Computed values

Q: What does r2SCAN give for Sr₂CuGa (space group #160)?
A: The volume of the unit cell (hexagonal axes, Z = 3) is 403.1 Å³.

Task: estimate the r2SCAN result for Y4MnFeZn2C2 (space group I4/mmm) (remark: doubtful).
Answer: volume of the unit cell (Z = 2) 369.7 Å³

Task: estimate the r2SCAN result for Ni₆BP₂ (space group #139).
Answer: unit-cell volume (Z = 2) 196.4 Å³

Task: estimate the PBEsol result for GaNbO₄ (space group #12).
Answer: unit cell volume 298.8 Å³, number of atoms in the cell 24 and volume per atom 12.45 Å³